Computed values

- Mn4 Nb1 Ti5 (No. 123): DFT-r2SCAN distance to the convex hull 19 meV per atom, cohesive energy per atom 4.36 eV per atom, D(E_F) 0.86 per eV per atom, bare Sommerfeld coefficient 20.3 mJ/(mol K²), theoretical density 6.36 g/cc
- Al1 Cu8 (No. 139): DFT-r2SCAN distance to the convex hull 6 meV per atom, cohesive energy per atom 3.95 eV per atom, D(E_F) 0.30 per eV per atom, bare Sommerfeld coefficient 6.48 mJ/(mol K²), theoretical density 8.43 g/cc
- Mg1 Pt4 Y1 (No. 216): DFT-r2SCAN distance to the convex hull 39 meV per atom, cohesive energy per atom 5.73 eV per atom, D(E_F) 0.36 per eV per atom, bare Sommerfeld coefficient 5.10 mJ/(mol K²), theoretical density 13.83 g/cc, formation energy per atom including spin-orbit coupling -0.953 eV per atom
- Ac1 N1 P1 Rh1 (No. 129): DFT-r2SCAN distance to the convex hull 0.0 meV per atom, cohesive energy per atom 5.58 eV per atom, D(E_F) 0.48 per eV per atom, bare Sommerfeld coefficient 4.48 mJ/(mol K²), theoretical density 9.25 g/cc, formation energy per atom including spin-orbit coupling -1.290 eV per atom
- Sn1 Te1 Y2 (No. 141): r2SCAN+rVV10 distance to the convex hull 0.0 meV per atom, cohesive energy per atom 4.96 eV per atom, D(E_F) 0.15 per eV per atom, bare Sommerfeld coefficient 1.40 mJ/(mol K²), theoretical density 5.94 g/cc, formation energy per atom including spin-orbit coupling -1.298 eV per atom
- Au3 Pd2 Ti1 (No. 11): DFT-r2SCAN distance to the convex hull 26 meV per atom, cohesive energy per atom 4.23 eV per atom, D(E_F) 0.45 per eV per atom, bare Sommerfeld coefficient 6.42 mJ/(mol K²), theoretical density 14.59 g/cc, formation energy per atom including spin-orbit coupling -0.387 eV per atom
- Bi2 Pt1 Ti6 (No. 189): DFT-r2SCAN distance to the convex hull 73 meV per atom, cohesive energy per atom 4.64 eV per atom, D(E_F) 0.63 per eV per atom, bare Sommerfeld coefficient 13.41 mJ/(mol K²), theoretical density 8.71 g/cc, formation energy per atom including spin-orbit coupling -0.358 eV per atom
- Ge1 Pt6 Y2 (No. 164): DFT-r2SCAN distance to the convex hull 0.0 meV per atom, cohesive energy per atom 6.18 eV per atom, D(E_F) 0.34 per eV per atom, bare Sommerfeld coefficient 7.11 mJ/(mol K²), theoretical density 14.64 g/cc, formation energy per atom including spin-orbit coupling -1.003 eV per atom